When melt-quenched amorphous B73H27 (2.136 g/cc) is calculated with r2SCAN+rVV10 (remark: a learned potential made the glass; the glass is under strong stress; the alloy has partly unmixed; this method failed its lab check; its conductivities tend to be low), the thermal conductivity (Allen-Feldman, 300 K) is 1.11 W m-1 K-1 and the thermal diffusivity (300 K) is 0.430 mm²/s.
We ran PBEsol+DMFT at 600 K with a fixed double counting, paramagnetic on TiMoMn4 [F-43m] (double counting: fixed, bands: pbesol, kelvin: 600) and found that its paramagnetic DMFT band gap is 0.0 eV, its m*/m_band (DMFT) is 2.14, its Sommerfeld coefficient γ per formula unit from DMFT is 60.9 mJ/(mol K²), its largest PM-state long-lived site magnetic moment along one axis calculated with DMFT is 1.16 μB and its largest instantaneous local magnetic moment along one axis from DMFT is 2.38 μB.
We ran HSE06+D3 on BaIn2As2 [P63/mmc] and found that its calculated E_gap is 0.29 eV.
We ran r2SCAN+rVV10 on Bi(0001) on HfO2(101) (tetragonal zirconia structure) and found that its interface spacing is 2.55 Å.